Computed values

tetragonal Y6ThIr6 (I4mm)
functional: r2SCAN meta-GGA
cell volume (26 atoms): 562.4 Å³
volume per atom: 21.63 Å³

orthorhombic ZrTaSi2 (Pmmm)
functional: GGA-PBEsol
cell volume: 65.74 Å³
number of atoms in the cell: 4

monoclinic Mg2Zn4Se2S3Te (Cm)
functional: MACE-MPA-0 (machine-learned potential)
cell volume (24 atoms): 574.6 Å³

monoclinic Pr4Cu2O7 (C2/m)
functional: r2SCAN meta-GGA
cell volume (26 atoms): 394.7 Å³